First-principles data

Fe4CoAl5 (P4/mmm) / PBEsol+DMFT / largest paramagnetic-state d-shell local moment at long times: 0.621 μB / max. d-shell μ_inst: 1.741 μB
Pd9Ni2Au (P4/mmm), at 9 GPa / PBEsol+DMFT / largest paramagnetic-state d-shell local moment at long times: 0.799 μB / max. d-shell μ_inst: 1.052 μB
Fe5Ni (P4/mmm), +1.5% uniaxial strain along [001] / PBEsol+DMFT (remark: not the ground state) / largest paramagnetic-state d-shell local moment at long times: 1.944 μB / max. d-shell μ_inst: 2.454 μB
Cd5TiSc4 (P4/mmm, tetragonal), (110) plane strained biaxially by +1%, remaining dimensions unchanged / PBEsol+DMFT / largest paramagnetic-state d-shell local moment at long times: 0.826 μB / max. d-shell μ_inst: 1.922 μB / quasiparticle mass enhancement: 1.227
SnMn3 (P63/mmc, hexagonal), beryllium atom occupying a tin lattice site, substitution level 1/6 / PBEsol+DMFT / largest paramagnetic-state d-shell local moment at long times: 2.031 μB / max. d-shell μ_inst: 2.685 μB
NiMnSi (P63/mmc, hexagonal) / PBEsol+DMFT / largest paramagnetic-state d-shell local moment at long times: 2.266 μB / max. d-shell μ_inst: 2.794 μB
Ni2SrP2 (I4/mmm, tetragonal), (110) plane strained biaxially by +2.4%, remaining dimensions unchanged / PBEsol+DMFT / largest paramagnetic-state d-shell local moment at long times: 0.058 μB / max. d-shell μ_inst: 1.007 μB / quasiparticle mass enhancement: 1.200
rock-salt titanium(III) nitride / PBEsol+DMFT / largest paramagnetic-state d-shell local moment at long times: 0.090 μB / max. d-shell μ_inst: 1.426 μB / quasiparticle mass enhancement: 1.186
CrCaNaH6 (F-43m, cubic), neutral calcium vacancy defect, periodic cell with 36 atoms / PBEsol+DMFT / largest paramagnetic-state d-shell local moment at long times: 2.748 μB / max. d-shell μ_inst: 3.035 μB
AlCoRh2 (Fm-3m, cubic) / PBEsol+DMFT / largest paramagnetic-state d-shell local moment at long times: 1.920 μB / max. d-shell μ_inst: 2.052 μB
LuV2 (P6/mmm) / PBEsol+DMFT / largest paramagnetic-state d-shell local moment at long times: 0.397 μB / max. d-shell μ_inst: 2.009 μB / quasiparticle mass enhancement: 1.394
RuWO5 (Amm2), N substituting for O (next to 1 Ru and 2 W), under -0.75% of biaxial strain in the (100) plane (on the ordered crystal's own axes), 20% N / PBEsol+DMFT / largest paramagnetic-state d-shell local moment at long times: 0.676 μB / max. d-shell μ_inst: 1.721 μB
Heusler AlCo2Ti (Fm-3m, cubic) / PBEsol+DMFT / largest paramagnetic-state d-shell local moment at long times: 0.360 μB / max. d-shell μ_inst: 1.582 μB / quasiparticle mass enhancement: 1.681
Sc3PtNi2 (P4/mmm) / PBEsol+DMFT / largest paramagnetic-state d-shell local moment at long times: 0.066 μB / max. d-shell μ_inst: 1.006 μB / quasiparticle mass enhancement: 1.127
TaMoSe4 (Pm), sheet, 1 layer / PBEsol+DMFT / largest paramagnetic-state d-shell local moment at long times: 0.217 μB / max. d-shell μ_inst: 1.782 μB / quasiparticle mass enhancement: 1.096
Al4Co8Nb3Ti (Pm-3m, cubic) / PBEsol+DMFT / largest paramagnetic-state d-shell local moment at long times: 0.504 μB / max. d-shell μ_inst: 1.705 μB / quasiparticle mass enhancement: 1.933
GaIr2Fe4Ge (P-4m2, tetragonal) / PBEsol+DMFT / largest paramagnetic-state d-shell local moment at long times: 2.562 μB / max. d-shell μ_inst: 2.770 μB
Pt2Pd2CoNi3 (C2/m) / PBEsol+DMFT / largest paramagnetic-state d-shell local moment at long times: 1.807 μB / max. d-shell μ_inst: 2.006 μB
ordered CoRuGe0.5Si0.5 (P4mm, tetragonal), constrained to the Co2Ni2GeSi lattice / PBEsol+DMFT / largest paramagnetic-state d-shell local moment at long times: 0.227 μB / max. d-shell μ_inst: 1.498 μB / quasiparticle mass enhancement: 1.309
FeCo4Sn5 (P4/mmm) / PBEsol+DMFT / largest paramagnetic-state d-shell local moment at long times: 0.846 μB / max. d-shell μ_inst: 1.841 μB / quasiparticle mass enhancement: 1.772
Ag3CrSe4 (P-43m, cubic) / PBEsol+DMFT / largest paramagnetic-state d-shell local moment at long times: 1.617 μB / max. d-shell μ_inst: 2.431 μB / quasiparticle mass enhancement: 2.491
VFePt2 (Pmmn), (100) surface, 6.4 Å film / PBEsol+DMFT / largest paramagnetic-state d-shell local moment at long times: 2.438 μB / max. d-shell μ_inst: 2.705 μB
NiMn2Fe (P2/m, monoclinic), constrained to the FePd2Ni lattice / PBEsol+DMFT / largest paramagnetic-state d-shell local moment at long times: 3.422 μB / max. d-shell μ_inst: 3.610 μB
Ni4Pd3Co (100) surface (I4/mmm, tetragonal), 3.7 Å slab / PBEsol+DMFT / largest paramagnetic-state d-shell local moment at long times: 1.882 μB / max. d-shell μ_inst: 1.956 μB
Al3MnNi2Y3 (P-62m, hexagonal), (0001) plane strained biaxially by -2.25%, remaining dimensions unchanged / PBEsol+DMFT / largest paramagnetic-state d-shell local moment at long times: 2.538 μB / max. d-shell μ_inst: 2.923 μB